Computed values

- Hf3TiTe8 in R-3m, sheet, 1 layer: MS-B86bl WF 4.77 eV
- HfTa2N in Immm, (110) surface: r2SCAN+rVV10 WF 4.60 eV
- ditantalum silicide (332) surface in I4/mcm, No. 140: r2SCAN meta-GGA WF 4.31 eV
- Ho2Al3Si2 (11-2) surface in C2/m, No. 12, Si-terminated, with Ho2Al3 beneath: r2SCAN meta-GGA WF 3.87 eV
- LiIn2Ga4 (311) surface in Fmmm, No. 69: r2SCAN meta-GGA WF 4.09 eV
- CaSc2In3 in P4/mmm, (110) surface, 10.1 Å film: HSE06 hybrid DFT WF 3.63 eV
- YFeCo3B (0001) surface in P6/mmm, No. 191, terminated by 3 Co, with YB2 beneath: r2SCAN meta-GGA WF 4.67 eV
- MgIn3 in Pm-3m, (110) surface, ending in half a plane of MgIn over 2 In: r2SCAN meta-GGA WF 3.83 eV